Simulation summary

With DFT (r2SCAN), we obtain for rhombohedral CaY2SnO6 in R3 a dominant Raman mode frequency of 602 cm-1, a strongest Raman peak area as % of total spectral area of 24, a differential Raman cross section per unit volume of the strongest line of 60 ×10⁻⁹ per cm per sr, a total Raman scattering efficiency S of 250 ×10⁻⁹ per cm per sr and an average high-frequency dielectric constant ε_∞ of 3.76. With DFT (r2SCAN), we obtain for cubic RuSeS in P213 a dominant Raman mode frequency of 336 cm-1, a strongest Raman peak area as % of total spectral area of 57, a differential Raman cross section per unit volume of the strongest line of 12000 ×10⁻⁹ per cm per sr, a total Raman scattering efficiency S of 21000 ×10⁻⁹ per cm per sr and an average high-frequency dielectric constant ε_∞ of 15.48. With DFT (r2SCAN), we obtain for hexagonal In2BP3O12 in P63/m a dominant Raman mode frequency of 329 cm-1, a strongest Raman peak area as % of total spectral area of 29, a differential Raman cross section per unit volume of the strongest line of 54 ×10⁻⁹ per cm per sr, a total Raman scattering efficiency S of 180 ×10⁻⁹ per cm per sr and an average high-frequency dielectric constant ε_∞ of 2.72. Calculations on hexagonal ScBe5 in P6/mmm with DFT (r2SCAN) yield a dominant Raman mode frequency of 472 cm-1. Calculations on monoclinic C4H5LiO6 in P21 with r2SCAN+rVV10 and r2SCAN yield a dominant Raman mode frequency of 2840 cm-1, a strongest Raman peak area as % of total spectral area of 11, a differential Raman cross section per unit volume of the strongest line of 38 ×10⁻⁹ per cm per sr, a total Raman scattering efficiency S of 340 ×10⁻⁹ per cm per sr and an average high-frequency dielectric constant ε_∞ of 2.35. With r2SCAN+rVV10 and r2SCAN, we obtain for tetragonal RbNdTe4 in P4/nbm a dominant Raman mode frequency of 170 cm-1, a strongest Raman peak area as % of total spectral area of 65, a differential Raman cross section per unit volume of the strongest line of 43000 ×10⁻⁹ per cm per sr, a total Raman scattering efficiency S of 67000 ×10⁻⁹ per cm per sr and an average high-frequency dielectric constant ε_∞ of 8.55. Measurements on Ga2S3 (γ, F-43m) find an electronic permittivity of 5.8 (298 K, infrared reflectivity). With DFT (r2SCAN), we obtain for orthorhombic Ga2S3 in Imm2 a dominant Raman mode frequency of 215 cm-1, a strongest Raman peak area as % of total spectral area of 62, a differential Raman cross section per unit volume of the strongest line of 1500 ×10⁻⁹ per cm per sr, a total Raman scattering efficiency S of 2400 ×10⁻⁹ per cm per sr and an average high-frequency dielectric constant ε_∞ of 5.47. Calculations on monoclinic GaAs3O9 in Cc with DFT (r2SCAN) yield a dominant Raman mode frequency of 371 cm-1, a strongest Raman peak area as % of total spectral area of 18, a differential Raman cross section per unit volume of the strongest line of 120 ×10⁻⁹ per cm per sr, a total Raman scattering efficiency S of 680 ×10⁻⁹ per cm per sr and an average high-frequency dielectric constant ε_∞ of 3.13. With DFT (r2SCAN), we obtain for monoclinic LaTiNbO6 in C2 a dominant Raman mode frequency of 620 cm-1, a strongest Raman peak area as % of total spectral area of 9, a differential Raman cross section per unit volume of the strongest line of 130 ×10⁻⁹ per cm per sr, a total Raman scattering efficiency S of 1500 ×10⁻⁹ per cm per sr and an average high-frequency dielectric constant ε_∞ of 4.78. Experiment gives ZrO2 (phase not stated) an electronic permittivity of 4.8 (refractive index squared). With DFT (r2SCAN), we obtain for baddeleyite (ZrO2) a dominant Raman mode frequency of 467 cm-1, a strongest Raman peak area as % of total spectral area of 17, a differential Raman cross section per unit volume of the strongest line of 150 ×10⁻⁹ per cm per sr, a total Raman scattering efficiency S of 890 ×10⁻⁹ per cm per sr and an average high-frequency dielectric constant ε_∞ of 4.86. Calculations on orthorhombic Cu2SiSe2S in Cmc21 with DFT (r2SCAN) yield a dominant Raman mode frequency of 283 cm-1, a strongest Raman peak area as % of total spectral area of 29, a differential Raman cross section per unit volume of the strongest line of 5900 ×10⁻⁹ per cm per sr, a total Raman scattering efficiency S of 20000 ×10⁻⁹ per cm per sr and an average high-frequency dielectric constant ε_∞ of 9.00.